Simulation summary

Ba₄GdPt₃O₁₂ in C2/m; DFT-r2SCAN; on-site magnetic moment m_Gd 6.80 μ_B
Rb₂NaZnAs₂ in Ibam; r2SCAN+rVV10; on-site magnetic moment m_As 0.19 μ_B
YPu₂F₈ in C2/m; DFT-r2SCAN; on-site magnetic moment m_Pu 4.77 μ_B
AlCrSe3 in Cmc21; r2SCAN+rVV10; on-site magnetic moment m_Cr 2.93 μ_B
Mg₂Co₃Zn in R-3m; DFT-r2SCAN; on-site magnetic moment m_Mg -0.09 μ_B; on-site magnetic moment m_Co 1.65 μ_B; on-site magnetic moment m_Zn -0.05 μ_B
CmAuAl₄Ge₂ in R-3m; DFT-r2SCAN; local magnetic moment on Cm 6.84 μ_B
ScFe₂₂B₆ in Fm-3m; DFT-r2SCAN; on-site magnetic moment m_Sc -0.38 μ_B; on-site magnetic moment m_B -0.22 μ_B
BaAuPuTe₃ in Cmcm; r2SCAN+rVV10; on-site magnetic moment m_Pu 4.97 μ_B
MnZn₂Al in P4/mmm; DFT-r2SCAN; on-site magnetic moment m_Mn 3.29 μ_B; on-site magnetic moment m_Zn -0.07 μ_B; on-site magnetic moment m_Al -0.11 μ_B
SnRuIrO₆ in P4₂nm; DFT-r2SCAN; on-site magnetic moment m_Ru 0.95 μ_B; on-site magnetic moment m_Ir -0.31 μ_B
Ce₂TaS₆ in P2₁/c; DFT-r2SCAN; on-site magnetic moment m_Ce 0.58 μ_B
VCo₂Pt in P4/mmm; DFT-r2SCAN; on-site magnetic moment m_V -1.58 μ_B; on-site magnetic moment m_Co 1.45 μ_B; on-site magnetic moment m_Pt 0.03 μ_B
Ba₂YRhO₆ in Fm-3m; DFT-r2SCAN; on-site magnetic moment m_Rh 0.93 μ_B; on-site magnetic moment m_O 0.13 μ_B
Fe₇ZnAl₄ in P-3m1; DFT-r2SCAN; on-site magnetic moment m_Zn -0.04 μ_B
Rb₂LiMnBr₆ in P-3m1; r2SCAN+U+rVV10; on-site magnetic moment m_Mn 4.16 μ_B; on-site magnetic moment m_Br -0.05 μ_B
Y6FeTe2 in P-62m; r2SCAN+rVV10; on-site magnetic moment m_Fe 2.60 μ_B
Fe3PdP4 in Pm; DFT-r2SCAN; on-site magnetic moment m_Pd -0.04 μ_B
LaScSb in P4/nmm; r2SCAN+rVV10; on-site magnetic moment m_La 0.21 μ_B; on-site magnetic moment m_Sc 0.29 μ_B
K₃Ni₂PaO₆ in C2/m; r2SCAN+U; on-site magnetic moment m_Ni 1.70 μ_B
V₂CoRh₃ in Cmmm; DFT-r2SCAN; on-site magnetic moment m_V 1.03 μ_B; on-site magnetic moment m_Co -1.73 μ_B
RuI₂Cl₂ in Cmmm; r2SCAN+rVV10; on-site magnetic moment m_Ru 0.58 μ_B
YMnSb₃ in Pbcm; DFT-r2SCAN; on-site magnetic moment m_Mn 3.60 μ_B
VHI₄ in C2/c; r2SCAN+U+rVV10; on-site magnetic moment m_V 2.03 μ_B
NbVMnNi9 in R3m; DFT-r2SCAN; on-site magnetic moment m_V 0.17 μ_B; on-site magnetic moment m_Mn 3.78 μ_B